DFT results

[DFT (r2SCAN)] BiIn4P2Sb (space group Pm): volume of the unit cell (Z = 1) = 247.6 Å³, volume per atom = 30.94 Å³